DFT results

Crystal; Theory; Remark; Calculated E_Tauc [eV]; Refractive index at 633 nm
amorphous TiZrSiOx (Ti:Zr:Si = 35:33:32); r²SCAN with HSE06's shift; a learned potential made the glass; 4.449; 2.009
amorphous aluminum boron oxynitride (Al0.55B0.45O1.286N0.143); r²SCAN with HSE06's shift; a learned potential made the glass; 6.028; 1.619